We ran r2SCAN+D3(BJ) on beta-gallium selenide and found that its cell volume V is 195.9 Å³ and its number of atoms in the cell is 8.
We ran PBEsol on NaInO2 in R-3m and found that its unit cell volume (hexagonal axes) is 182.2 Å³, its number of formula units Z is 3 and its volume per atom is 15.19 Å³.
When B1 rubidium bromide is calculated with LDA, the cell volume (8 atoms) is 301.7 Å³.
We ran BLYP on GeSiO4 in Cmmm and found that its conventional cell volume (12 atoms) is 111.1 Å³.
We ran PBEsol on FeCo3Ni2 in P3m1, #156 and found that its cell volume (Z = 1) is 63.12 Å³.
We ran GFN1-xTB (tight binding) on PbSi4C2Ge3 in R3m and found that its cell volume V (hexagonal axes) is 547.6 Å³ and its number of formula units Z is 3.
When C32H28MnO10 in P-1, #2 is calculated with r2SCAN+rVV10, the unit-cell volume (71 atoms) is 678.8 Å³.
We ran r2SCAN on Zr7As8 in Fm-3m, #225 and found that its volume of the unit cell is 1282 Å³ and its number of formula units Z is 4.
We ran PBE on dihafnium nitride in P4_2/mnm, #136 and found that its conventional cell volume (6 atoms) is 92.91 Å³.
We ran PET-OMAD-S (machine-learned potential) on rock-salt rubidium fluoride and found that its unit cell volume (8 atoms) is 176.8 Å³.
When strontium thiogallate in I422, #97 is calculated with r2SCAN (remark: doubtful: two programs disagree under PBEsol), the unit cell volume is 332.6 Å³ and the number of formula units Z is 2.
We ran PBE on Ti2ZrC3 in P-3m1, #164 and found that its conventional cell volume is 66.81 Å³ and its number of formula units Z is 1.
We ran PET-OMat-S (machine-learned potential) on RuRh4 in R-3m, #166 and found that its cell volume (hexagonal axes, Z = 3) is 209.8 Å³ and its volume per atom is 13.99 Å³.
We ran HSEsol on HfNi2Ru4Zn in Amm2, #38 and found that its unit-cell volume (Z = 2) is 211.9 Å³ and its volume per atom is 13.24 Å³.
When RbLiBr2 in Immm, #71 is calculated with r2SCAN+SOC, the volume of the unit cell is 504.6 Å³ and the number of formula units Z is 4.
When Mg2NbO3 in P-3m1, #164 is calculated with rSCAN, the unit cell volume is 57.73 Å³, the number of formula units Z is 1 and the volume per atom is 9.623 Å³.